DFT results

C₄H₈ClN₅ (space group P1̄) was studied in r2SCAN + SOC, where its r2SCAN gap with the coupling equals 3.86 eV.
Within r²SCAN, BaCaSn (space group P4/nmm) (at 600 K) is found to have a frequency below which heat is carried (50%) of 46 cm-1 and a frequency below which heat is carried (90%) of 165 cm-1.
Within r2SCAN+rVV10, InGaAs₂ (112) [zincblende (110)] covered by rhombohedral MoS₂ (0001) is found to have a work of separation of 0.253 J/m², a shortest distance across of 3.30 Å and an interface dipole of 0.138 eV.
Nb3S5 (space group P1) was studied in r²SCAN, where its elastic constant (C24) equals 13.5 GPa, its elastic constant (C25) equals 8.1 GPa, its elastic constant (C26) equals -12.9 GPa, its elastic constant (C34) equals 7.0 GPa, its elastic constant (C35) equals 22.9 GPa and its elastic constant (C36) equals -2.2 GPa.
Within GGA-PBEsol, the (112̄0) surface plane of CaZrNi₂Sb₂ (space group R3m) (4.3 Å thick film) is found to have a surface electron affinity of 3.17 eV.
Hf₄CuSi₄ (space group C2/m) was studied in r²SCAN, where its states at the Fermi level per eV per atom of its element (Hf 5d) equals 0.54, its states at the Fermi level per eV per atom of its element (Cu 3d) equals 0.13 and its states at the Fermi level per eV per atom of its element (Si 3p) equals 0.099.
Within r2SCAN + SOC, CrMnRuSb (space group F4̄3m) is found to have an orbital moments (spins along a, Cr) of -0.003 μB, an orbital moments (spins along a, Mn) of 0.013 μB and an orbital moments (spins along a, Ru) of 0.020 μB.
Within r²SCAN, Pd₃Pt₂Cu (space group P4/mmm) (remark: metallic, and in good metals electrons carry most of the heat) is found to have a bulk over shear modulus of 3.36, a longitudinal sound speed of 4.43 km/s, a transverse sound speed of 2.04 km/s, a mean sound speed of 2.30 km/s, a Debye temperature of 281 K and a minimum lattice thermal conductivity of 0.80 W/(m K).